compound & symmetry & case & theory & remark & result & expt. \\
\hline
Ga₄CdAs₄Se & R3m & - & DFT (r2SCAN) & - & density 5.37 g/cm³; E_compound − E_competing phases 24 meV atom⁻¹; atomisation energy per atom 3.14 eV atom⁻¹ & - \\
Sc₃P & Pnma & - & DFT (r2SCAN) & - & mean atoms-in-molecules (AIM) basin volume for Sc 17.9 Å3; mean atoms-in-molecules (AIM) basin volume for P 28.8 Å3 & - \\
MgIn2Ga & P4/mmm & - & DFT (r2SCAN) & - & resistivity–mean free path product along the worst axis 8.93 ×10⁻¹⁶ Ω m² & - \\
ZrNi3As2 & C2/m & - & r2SCAN+rVV10 & - & bulk modulus 179 GPa & - \\
Ca2Ni3As4 & P4mm & - & DFT (r2SCAN) & - & ΔE_f -0.74 eV atom⁻¹ & - \\
NiPd12Pt3 & P4/mmm & - & DFT (r2SCAN) & - & first-neighbor distance r(Ni–Pd) 2.69 Å; shortest Pd–Pd distance 2.69 Å; first-neighbor distance r(Pd–Pt) 2.75 Å & - \\
hexagonal ZnSe & - & - & HISS & - & calculated widest band gap in the vicinity of the Fermi level 2.971 eV; calculated HOMO-LUMO gap 2.971 eV & band gap 2.8 eV (wurtzite, 0 K, direct) \\
AlIrTaLi & F4̄3m & - & DFT-PBEsol & - & single-crystal elastic constant C44 145.9 GPa; ν_VRH 0.266; polycrystalline longitudinal elastic wave velocity v_l 5.285 km/s; transverse sound velocity v_t of the polycrystalline aggregate 2.986 km/s; Debye temperature derived from elastic moduli 408.1 K & - \\
Mg2NbRh5B2 & P4/mbm & - & DFT (r2SCAN) & - & unscreened free-carrier plasma energy ħω_p 2.98 eV; minimum unscreened ħω_p over polarizations 2.85 eV; position of the lowest plasmon resonance 8.60 eV; solar absorptance α_s (opaque) 46 %; T_vis of a 10 nm film 23 %; hyperbolic spectral bandwidth Δ(ħω) 0.00 eV & - \\
NaZn₂(SO₃)₂(OH)·H₂O & P1̄ & - & hybrid DFT (HSE06) & - & calculated bandgap 6.22 eV & - \\
TiK₄S₄ & P4₂/nmc & - & r2SCAN+rVV10 & - & electron eff. mass (ab plane) 7.6 mₑ; effective electron mass in the c direction 9.0 mₑ & - \\
PrTl3 & Pm-3m & - & DFT (r2SCAN) & - & stiffness coefficient c11 75.6 GPa; stiffness coefficient c12 40.7 GPa; stiffness coefficient c44 23.8 GPa & - \\
CoBaKH₆ & F4̄3m & neutral H self-interstitial (Hᵢ), 36-atom cell, from the pure elements & DFT (LDA) & doubtful: it includes the strain energy of another functional's geometry & defect formation energy 0.94 eV & - \\
K3Ag2AuF6 & C2/m & - & r2SCAN+D3(BJ)-ATM & - & lowest zone-center optical phonon frequency (negative if imaginary) -27.69 cm^-1; mean high-frequency relative permittivity 2.611; long-wavelength index of refraction (isotropic average) 1.616 & - \\
orthorhombic VGdO₃ & - & inner-shell 2p3/2 electrons of V atoms & r2SCAN+U & - & BE relative to the VBM 514.52 eV & - \\
FeBaN₃ & Amm2 & - & DFT (r2SCAN) & - & ΔE_f -0.27 eV atom⁻¹ & - \\
BeCsPO₄ & Pnma & - & r2SCAN with spin–orbit coupling & - & hole-band spin splitting 0.00 meV; valence-band spin-splitting coefficient α 0.00 eV Å; spin-splitting energy ΔE (CB) 0.00 meV; spin-splitting coefficient α for conduction electrons 0.00 eV Å & - \\
TlRb₂I₃ & Immm & +1.5% biaxial strain in the (001) plane & HISS+SOC & - & volume per atom 48.9 Å3/atom & - \\
La₂S₃ & C2/m & - & r2SCAN+rVV10 & - & energy above the hull (EAH) 164 meV atom⁻¹; atomisation energy per atom 5.91 eV atom⁻¹; density 3.98 g/cm³ & La2S3 (cubic, I-43d): density 4.9 g/cm³ (298 K); La2S3 (phase not stated): cohesive energy 683.6 kcal/mol, or 5.9288 eV per atom \\
SnInAgS₄ & Imma & at 300 K & DFT (r2SCAN) & - & lattice thermal conductivity 2.2 W m-1 K-1; lattice thermal conductivity without isotope scattering 2.2 W m-1 K-1; lattice thermal conductivity including grain-boundary scattering (100 nm grains) 1.4 W m-1 K-1; lattice thermal diffusivity 1.3 mm²/s; heat capacity at constant volume (C_v) 1.69 MJ/(m³ K); anharmonic phonon line width in % of frequency (heat-capacity-weighted average) 3.0 & - \\
Li4ReWS6 & R32 & 2 + 2 superlattice & DFT (LDA) & - & DOS within ~0.4 eV of E_F 0.467 states/eV per atom & - \\
L10 HgPt & - & (210) face & DFT (r2SCAN) & - & work function φ 4.63 eV & - \\
HfO2 & Pca21 & Re on Hf's site & r2SCAN with HSE06 band edges & - & number of singly occupied orbitals in the +3 charge state 0.00; number of singly occupied orbitals in the +2 charge state 1; number of singly occupied orbitals in the +1 charge state 2; number of singly occupied orbitals in the -1 charge state 2; number of singly occupied orbitals in the -2 charge state 1 & - \\
Cu2C4N2H3SCl & P-1 & - & r2SCAN+rVV10 & - & effective mass of electrons at an angle of 3° to [11̄1̄] 2.0 mₑ; m_e* (35° from a*) 4.5 mₑ; effective mass of electrons at an angle of 20° to [110] 9.2 mₑ & - \\